First-principles data

Calculations on alpha-Ti (P63/mmc) (+2.4% biaxial strain in the (10-10) plane, other dimensions held) with PET-MAD-S 1.6 (machine-learned potential) (remark: without LO-TO splitting) yield a highest phonon wavenumber at q = 0 (without LO–TO splitting) of 150 1/cm.
With r2SCAN+rVV10, we obtain for monoclinic C8H4O4Zn (#14) a G of 9.3 GPa, a tensile modulus of 23.7 GPa, a negative ratio of transverse to axial strain of 0.28, a theoretical density of 2.17 g cm⁻³, a bulk modulus (K) of 16.6 GPa and an elastic anisotropy (universal index) of 2.6.
Calculations on RbCeTiSe4 (P21/m) with r2SCAN+rVV10 yield a computed band gap of 0.90 eV.
Calculations on electron carriers in chalcopyrite CuGaTe2 with r2SCAN + spin-orbit coupling (remark: The undoped crystal's own electrons and holes change the coefficient by 10 μV/K or more up to 10¹⁸ per cm³ at 900 K, and the second set's often at heavier doping and lower temperature too. Those values hang on the gap, and on giving electrons and holes the same relaxation time. r2SCAN usually makes a gap too narrow. HSE06 gives these bands a gap of 1.18 eV) yield a max. power factor/τ (Seebeck magnitude ≥ 100 μV/K, T = 300 K) of 8.7 ×10¹⁰ W/(m K² s).
Calculations on tetragonal ordered Hf0.75Ti0.25Fe (#123) with DFT (r2SCAN) yield a reflectance at 450 nm of 53 %, a reflectance at 550 nm of 52 %, a reflectance at 633 nm of 52 % and a reflectance at 650 nm of 52 %.
Calculations on trigonal CsKPdC2 (#156) with MACE-MPA-0 (machine-learned potential) yield a frequency of the lowest Γ-point optical mode (negative values denote imaginary frequencies) of 27.28 1/cm.
With hybrid DFT (HSE06), we obtain for trigonal Zn4MnSe5 (#156) a computed band gap of 2.34 eV.
Calculations on orthorhombic K2AuH (#63) with r2SCAN+rVV10 yield an electron mass parallel to the a-axis of 0.23 mₑ, a me*[001] of 0.63 mₑ and an electron effective mass me* along the b direction of 33 mₑ.
Calculations on electron carriers in monoclinic Cu2ZnSnSe3S (#8) with r2SCAN + spin-orbit coupling (remark: The undoped crystal's own electrons and holes change the coefficient by 10 μV/K or more up to 10¹⁸ per cm³ at 300 K, up to 10¹⁹ at 600 K and up to 10¹⁹ at 900 K, and the second set's often at heavier doping and lower temperature too. Those values hang on the gap, and on giving electrons and holes the same relaxation time. r2SCAN usually makes a gap too narrow. HSE06 gives these bands a gap of 0.68 eV) yield a thermopower S with 1e+18 carriers/cm³ at 600 K of -72 uV/K, a thermopower S with 1e+19 carriers/cm³ at 600 K of -118 uV/K and a thermopower S with 1e+20 carriers/cm³ at 600 K of -110 uV/K.
With PET-OMAD-S (machine-learned potential), we obtain for cubic VSi (#198) a longitudinal wave speed cL in a polycrystal of 7.254 km/s, an aggregate shear-wave velocity VS of 3.622 km/s and an elastic-constant Debye temperature TD of 515.2 K.
Calculations on LaRh2Ge (Cmcm) with DFT (r2SCAN) yield a ratio of absorption cross-section to particle volume for a small sphere suspended in water at wavelengths of 400 to 700 nm of 13 μm²/μm³ and a ratio of absorption cross-section to particle volume for a small sphere suspended in water at wavelengths of 700 to 1350 nm of 4.8 μm²/μm³.
With r2SCAN+rVV10, we obtain for monoclinic Sr2SnGeN (#11) a CIE 1976 lightness of 67, a redness (a*) of 2, a b* value of -2 and a C* value in CIELAB color space of 3.